## rhombohedral Pb2InSbO6 in R3
hybrid DFT (HSE06) results
theoretical band gap: 3.02 eV

## Zn2STe in R3m, -1% uniaxial strain along [0001]
HSE06@PBE results
theoretical band gap: 1.16 eV
observed: unstrained ZnS0.5Te0.5 (alloy): band gap 2.36 eV

## Na3LiCl4 in Pm-3m
DFT (PBEsol) results
theoretical band gap: 5.19 eV

## trigonal ordered Mg0.5Zn0.5O in P3m1, (0001)-plane biaxial strain: -2%
HSE06@PBE results
theoretical band gap: 3.61 eV
observed: Mg0.5Zn0.5O (alloy): band gap 4.5 eV (film)

## fluorite-type strontium chloride in Fm-3m
GW (G0W0@LDA) results
theoretical band gap: 7.68 eV
observed: band gap 7.5 eV

## 2H-WTe2 in P63/mmc, +1.5% biaxial strain in the (0001) plane, other dimensions held
DFT (PBE) results
theoretical band gap: 0.85 eV
observed: WTe2 (1T', 6-layer polytype): band gap 0.06 eV (quantum spin Hall monolayer on bilayer graphene/6H-SiC, ARPES)

## hexagonal lithium perrhenate (LiReO4) in P6_3mc
hybrid DFT (HSE06) results
theoretical band gap: 5.98 eV

## zinc-blende ZnS in F-43m, +2.25% shear strain between [001] and [110]
DFT-LDA results
theoretical band gap: 1.99 eV
observed: unstrained ZnS (sphalerite, F-43m): band gap 3.54 eV (298 K)

## AlBP2 in P-4m2
GW (G0W0@PBE) results
theoretical band gap: 1.37 eV

## AlTeBr in P63mc
hybrid DFT (HSE06) results
theoretical band gap: 3.22 eV

## monoclinic NaNiF4 in C2
r²SCAN+U results
theoretical band gap: 1.13 eV

## orthorhombic Sr2SnS3F2 in Pnma
DFT (r2SCAN) results
theoretical band gap: 2.54 eV
observed: Sr2SnS3F2 (orthorhombic): band gap 3.06 eV